Within HSE, Li₃CrH₂O₂ in Cmmm is found to have a calculated lowest direct bandgap of 4.41 eV.

ordered Hf₀.₇₅Zr₀.₂₅O₂ in P1̄ was studied in r²SCAN, where its calculated lowest direct bandgap equals 4.49 eV and its calculated electronic band gap E_g with SOC included equals 4.43 eV.